hybrid DFT (HSE06) predicts that a random alloy of InP1−xNx (x = 0.067) (P6_3mc, no. 186) has a calculated band gap in the presence of spin-orbit coupling of 1.02 eV and a calculated band-gap bowing of 6.27 eV. hybrid DFT (HSE06) predicts that barium phosphide (Ba3P2) (I-42d, no. 122) has a calculated band gap in the presence of spin-orbit coupling of 0.64 eV.